First-principles data

ditungsten pentoxide [Cmcm, No. 63] / r2SCAN+U / net magnetic moment: 0.00 μB per atom
Lu4Si9O3N14 [Cm, No. 8] / r2SCAN meta-GGA / net magnetic moment: 0.00 μB per atom
In3CrS6 [R3, No. 146] / r2SCAN meta-GGA / net magnetic moment: 0.00 μB per atom
Na5Am3O8 [R-3m] / r2SCAN meta-GGA / net magnetic moment: 1.00 μB per atom
K2VBr6 [Fm-3m, No. 225], spins ferromagnetic / DFT (PBEsol) / net magnetic moment: 0.11 μB per atom
La16RuPd31B32C16 [I-42m, No. 121] / r2SCAN meta-GGA / net magnetic moment: 0.00 μB per atom
CaVF5 [C2/c] / r2SCAN meta-GGA / net magnetic moment: 0.00 μB per atom
SrV2O4Se2 [P1, No. 1] / r2SCAN meta-GGA (remark: the magnetic order is undecided) / net magnetic moment: 0.33 μB per atom
Cs2CoBr4Cl2 [Immm, No. 71] / r2SCAN+U+rVV10 / net magnetic moment: 0.13 μB per atom
CaUGe2O7 [C2, No. 5] / r2SCAN+U / net magnetic moment: 0.18 μB per atom
Sn4Ge [Imma, No. 74] / r2SCAN meta-GGA / net magnetic moment: 0.00 μB per atom
Ni4SnAs3 [Imm2, No. 44] / r2SCAN meta-GGA / net magnetic moment: 0.00 μB per atom
Ta5B3 [I4/mcm, No. 140] / r2SCAN meta-GGA / net magnetic moment: 0.00 μB per atom
CsPuCl5 [C2/c, No. 15] / r2SCAN+rVV10 / net magnetic moment: 0.57 μB per atom
Rb2CrCl2F4 [I4/mmm, No. 139] / r2SCAN+U / net magnetic moment: 0.00 μB per atom
Rh2CoBi [I4/mmm, No. 139] / DFT (PBEsol) / net magnetic moment: 0.52 μB per atom
NaMnCrO4 [Imma] / r2SCAN+U / net magnetic moment: 0.86 μB per atom
SrTi11O20 [P-1, No. 2] / r2SCAN+U / net magnetic moment: 0.00 μB per atom
chalcopyrite copper aluminum sulfide / r2SCAN meta-GGA / net magnetic moment: 0.00 μB per atom
CsYbInTe3 [Cmcm] / r2SCAN+rVV10 / net magnetic moment: 0.02 μB per atom
ZnSc6N4 [I4/mmm] / r2SCAN meta-GGA / net magnetic moment: 0.00 μB per atom
Li2CuCl4 [C2/m] / r2SCAN meta-GGA / net magnetic moment: 0.00 μB per atom
Zr4CdAl3C5Bi2 [P-6m2] / r2SCAN meta-GGA / net magnetic moment: 0.00 μB per atom
PtGe2P2 [P2_1/c, No. 14] / r2SCAN meta-GGA / net magnetic moment: 0.00 μB per atom
YMgGe [Pnma, No. 62] / r2SCAN meta-GGA / net magnetic moment: 0.19 μB per atom
P4O6S4 [I-4c2, No. 120] / r2SCAN+D4 / net magnetic moment: 0.00 μB per atom
SrLa5In4 [P4/mmm, No. 123] / r2SCAN meta-GGA / net magnetic moment: 0.13 μB per atom
Ti4PdZn3 [Pmma] / r2SCAN meta-GGA / net magnetic moment: 0.00 μB per atom
Ba6Ge5N2 [Pmmn, No. 59] / r2SCAN meta-GGA / net magnetic moment: 0.00 μB per atom
NaLaRuH6 [F-43m, No. 216] / r2SCAN meta-GGA / net magnetic moment: 0.00 μB per atom
Ag3AuIn3O8 [P-1] / r2SCAN meta-GGA / net magnetic moment: 0.00 μB per atom
RhPtCu3 [C2/m, No. 12] / r2SCAN meta-GGA / net magnetic moment: 0.05 μB per atom